Calculated properties

Q: What does r2SCAN meta-GGA give for Co₂Ni₅Pd₂ [C2/m]?
A: The V_zz at the Co nucleus is 3.34 ×10²¹ V/m², the EFG asymmetry parameter η at the Co site is 0.03, the abs(C_Q) for Co is 33.9 MHz, the highest NQR transition frequency for Co is 7.27 MHz, the V_zz at the Pd nucleus is -0.94 ×10²¹ V/m² and the EFG asymmetry parameter η at the Pd site is 0.57.

Task: estimate the r2SCAN meta-GGA result for Ti2VCo3 [P4/mmm].
Answer: V_zz at the Ti nucleus -0.41 ×10²¹ V/m², EFG asymmetry parameter η at the Ti site 0.00, abs(C_Q) for Ti 2.47 MHz, highest NQR transition frequency for Ti 0.530 MHz, V_zz at the V nucleus -0.14 ×10²¹ V/m² and EFG asymmetry parameter η at the V site 0.00

Task: estimate the r2SCAN+U result for Ba3PbFe2O9 [P-3m1].
Answer: V_zz at the Pb nucleus -2.64 ×10²¹ V/m², EFG asymmetry parameter η at the Pb site 0.00, V_zz at the Fe nucleus 0.29 ×10²¹ V/m² and EFG asymmetry parameter η at the Fe site 0.00

Q: What does r2SCAN meta-GGA give for Ca₂PtSnO₆ [P2₁/c]?
A: The V_zz at the Ca nucleus is -2.71 ×10²¹ V/m², the EFG asymmetry parameter η at the Ca site is 0.27, the abs(C_Q) for Ca is 2.68 MHz, the highest NQR transition frequency for Ca is 0.569 MHz, the V_zz at the Sn nucleus is -2.23 ×10²¹ V/m² and the EFG asymmetry parameter η at the Sn site is 0.18.

Q: What does r2SCAN meta-GGA give for PuAu₂Zn [R-3m]?
A: The V_zz at the Zn nucleus is -4.06 ×10²¹ V/m², the EFG asymmetry parameter η at the Zn site is 0.00, the abs(C_Q) for Zn is 12.0 MHz and the highest NQR transition frequency for Zn is 3.59 MHz.

Task: estimate the r2SCAN meta-GGA result for YSc₃Ru₂ [P4/mmm].
Answer: V_zz at the Y nucleus -7.31 ×10²¹ V/m², EFG asymmetry parameter η at the Y site 0.00, V_zz at the Ru nucleus 3.53 ×10²¹ V/m², EFG asymmetry parameter η at the Ru site 0.00, abs(C_Q) for Ru 39.3 MHz and highest NQR transition frequency for Ru 11.8 MHz

Task: estimate the r2SCAN meta-GGA result for LaRh2Ga3 [Cmcm].
Answer: V_zz at the La nucleus -11.5 ×10²¹ V/m², EFG asymmetry parameter η at the La site 0.64, abs(C_Q) for La 57.2 MHz, highest NQR transition frequency for La 11.7 MHz, V_zz at the Rh nucleus -5.34 ×10²¹ V/m² and EFG asymmetry parameter η at the Rh site 0.58

Q: What does r2SCAN meta-GGA give for Mo2CrB2 [Immm]?
A: The V_zz at the Mo nucleus is -2.77 ×10²¹ V/m², the EFG asymmetry parameter η at the Mo site is 0.11, the abs(C_Q) for Mo is 1.47 MHz, the highest NQR transition frequency for Mo is 0.441 MHz, the V_zz at the Cr nucleus is 2.74 ×10²¹ V/m² and the EFG asymmetry parameter η at the Cr site is 0.58.

Task: estimate the r2SCAN meta-GGA result for Zr₁₃Co₂ [P-1].
Answer: V_zz at the Co nucleus 6.66 ×10²¹ V/m², EFG asymmetry parameter η at the Co site 0.61, abs(C_Q) for Co 67.6 MHz and highest NQR transition frequency for Co 13.9 MHz

Task: estimate the r2SCAN meta-GGA result for Sc₁₀Sn₃Te₃ [P-62m].
Answer: V_zz at the Sn nucleus 8.91 ×10²¹ V/m², EFG asymmetry parameter η at the Sn site 0.41, V_zz at the Te nucleus 3.05 ×10²¹ V/m² and EFG asymmetry parameter η at the Te site 0.46

Task: estimate the r2SCAN meta-GGA result for SrRh2SnSb [P4/nmm].
Answer: V_zz at the Sb nucleus -5.10 ×10²¹ V/m², EFG asymmetry parameter η at the Sb site 0.00, abs(C_Q) for Sb 66.9 MHz and highest NQR transition frequency for Sb 20.1 MHz

Q: What does r2SCAN+U+rVV10 give for RbAgFe₂Br₈ [P-3]?
A: The V_zz at the Rb nucleus is 0.008 ×10²¹ V/m², the EFG asymmetry parameter η at the Rb site is 0.82, the abs(C_Q) for Rb is 0.026 MHz, the highest NQR transition frequency for Rb is 0.014 MHz, the V_zz at the Ag nucleus is -0.88 ×10²¹ V/m² and the EFG asymmetry parameter η at the Ag site is 0.14.

Q: What does r2SCAN meta-GGA give for La2Rh2Ag [Immm]?
A: The V_zz at the La nucleus is 6.66 ×10²¹ V/m², the EFG asymmetry parameter η at the La site is 0.65, the abs(C_Q) for La is 33.1 MHz, the highest NQR transition frequency for La is 6.78 MHz, the V_zz at the Rh nucleus is 14.4 ×10²¹ V/m² and the EFG asymmetry parameter η at the Rh site is 0.30.

Task: estimate the r2SCAN meta-GGA result for Rb₂AgSc₃F₁₂ [R-3m].
Answer: V_zz at the Rb nucleus 0.59 ×10²¹ V/m², EFG asymmetry parameter η at the Rb site 0.00, abs(C_Q) for Rb 1.90 MHz, highest NQR transition frequency for Rb 0.952 MHz, V_zz at the Ag nucleus 9.31 ×10²¹ V/m² and EFG asymmetry parameter η at the Ag site 0.00

Q: What does r2SCAN+rVV10 give for La₆As₅F [C2/m]?
A: The V_zz at the F nucleus is -0.04 ×10²¹ V/m².

Q: What does r2SCAN+U give for orthorhombic CuGeO₃?
A: The V_zz at the Cu nucleus is -13.4 ×10²¹ V/m², the EFG asymmetry parameter η at the Cu site is 0.16, the abs(C_Q) for Cu is 71.3 MHz, the highest NQR transition frequency for Cu is 35.8 MHz, the V_zz at the Ge nucleus is -4.15 ×10²¹ V/m² and the EFG asymmetry parameter η at the Ge site is 0.15.

Q: What does r2SCAN+rVV10 give for Ta₂Se₈I [I422]?
A: The V_zz at the I nucleus is -30.6 ×10²¹ V/m², the EFG asymmetry parameter η at the I site is 0.00, the abs(C_Q) for I is 509 MHz and the highest NQR transition frequency for I is 153 MHz.

Task: estimate the r2SCAN+rVV10 result for BiAlSeCl₄ [I-4].
Answer: V_zz at the Bi nucleus -25.7 ×10²¹ V/m², EFG asymmetry parameter η at the Bi site 0.23, abs(C_Q) for Bi 262 MHz, highest NQR transition frequency for Bi 43.5 MHz, V_zz at the Al nucleus -1.13 ×10²¹ V/m² and EFG asymmetry parameter η at the Al site 0.87

Task: estimate the r2SCAN meta-GGA result for NiRu2Al3 [P4/mmm].
Answer: V_zz at the Ni nucleus -3.74 ×10²¹ V/m², EFG asymmetry parameter η at the Ni site 0.00, abs(C_Q) for Ni 14.6 MHz, highest NQR transition frequency for Ni 7.32 MHz, V_zz at the Ru nucleus 1.01 ×10²¹ V/m² and EFG asymmetry parameter η at the Ru site 0.00

Q: What does r2SCAN meta-GGA give for Ca₃Au₄Si₂ [C2/m]?
A: The V_zz at the Si nucleus is 1.78 ×10²¹ V/m².

Q: What does r2SCAN meta-GGA give for NaSr₂TeO₆ [P2₁/c]?
A: The V_zz at the Na nucleus is -0.40 ×10²¹ V/m², the EFG asymmetry parameter η at the Na site is 0.96, the abs(C_Q) for Na is 0.999 MHz, the highest NQR transition frequency for Na is 0.570 MHz, the V_zz at the Sr nucleus is -3.61 ×10²¹ V/m² and the EFG asymmetry parameter η at the Sr site is 0.22.

Q: What does r2SCAN+rVV10 give for RbCeHgTe₃ [Cmcm]?
A: The V_zz at the Rb nucleus is 0.51 ×10²¹ V/m², the abs(C_Q) for Rb is 1.63 MHz and the highest NQR transition frequency for Rb is 0.820 MHz.

Q: What does r2SCAN meta-GGA give for Y4Ni3Zn [Pmm2]?
A: The V_zz at the Zn nucleus is 5.22 ×10²¹ V/m², the EFG asymmetry parameter η at the Zn site is 0.90, the abs(C_Q) for Zn is 15.4 MHz and the highest NQR transition frequency for Zn is 4.14 MHz.

Q: What does r2SCAN meta-GGA give for Pt₆AuSn [P4/mmm]?
A: The V_zz at the Sn nucleus is -2.60 ×10²¹ V/m² and the EFG asymmetry parameter η at the Sn site is 0.00.

Task: estimate the r2SCAN+rVV10 result for Ba₈AgBi₅ [I-4].
Answer: V_zz at the Ag nucleus -0.61 ×10²¹ V/m² and EFG asymmetry parameter η at the Ag site 0.00

Task: estimate the r2SCAN meta-GGA result for HfRhZn₂ [Pmmn].
Answer: V_zz at the Zn nucleus -2.35 ×10²¹ V/m², EFG asymmetry parameter η at the Zn site 0.51, abs(C_Q) for Zn 6.93 MHz and highest NQR transition frequency for Zn 1.98 MHz

Q: What does r2SCAN meta-GGA give for YAl₅ [P6₃22]?
A: The V_zz at the Y nucleus is 0.94 ×10²¹ V/m² and the EFG asymmetry parameter η at the Y site is 0.00.

Task: estimate the r2SCAN+rVV10 result for Cs2Ag2BaI6 [C2/m].
Answer: V_zz at the Cs nucleus -1.39 ×10²¹ V/m², EFG asymmetry parameter η at the Cs site 0.36, abs(C_Q) for Cs 0.116 MHz, highest NQR transition frequency for Cs 0.024 MHz, V_zz at the Ag nucleus 12.8 ×10²¹ V/m² and EFG asymmetry parameter η at the Ag site 0.29

Task: estimate the r2SCAN meta-GGA result for BaPt₄B₄ [I4/m].
Answer: V_zz at the Ba nucleus 14.0 ×10²¹ V/m², EFG asymmetry parameter η at the Ba site 0.00, abs(C_Q) for Ba 80.0 MHz, highest NQR transition frequency for Ba 40.0 MHz and EFG asymmetry parameter η at the B site 0.98

Task: estimate the r2SCAN meta-GGA result for InClF₂ [P4₂/mnm].
Answer: V_zz at the In nucleus 0.91 ×10²¹ V/m², EFG asymmetry parameter η at the In site 0.78, abs(C_Q) for In 17.0 MHz, highest NQR transition frequency for In 2.69 MHz, V_zz at the Cl nucleus -13.2 ×10²¹ V/m² and EFG asymmetry parameter η at the Cl site 0.60

Q: What does r2SCAN+U give for K₂NpSnCl₈ [P2/m]?
A: The V_zz at the K nucleus is 1.36 ×10²¹ V/m², the EFG asymmetry parameter η at the K site is 0.60, the abs(C_Q) for K is 1.99 MHz, the highest NQR transition frequency for K is 1.05 MHz, the V_zz at the Sn nucleus is -18.8 ×10²¹ V/m² and the EFG asymmetry parameter η at the Sn site is 0.21.

Q: What does r2SCAN meta-GGA give for Ga₂Al₅ [C2/c]?
A: The V_zz at the Ga nucleus is -1.14 ×10²¹ V/m², the EFG asymmetry parameter η at the Ga site is 0.95, the abs(C_Q) for Ga is 4.70 MHz and the highest NQR transition frequency for Ga is 2.68 MHz.